r²SCAN predicts that the ZrP2S6 (100) surface (P42/m) (terminated by P over 2 S) has an outer atoms move out from slab middle (P) of 0.00 Å.
r²SCAN+rVV10 gives the random-alloy phase of CdxMg1−xTe (x = 0.743) (F-43m) a formation energy of -0.6 eV per atom.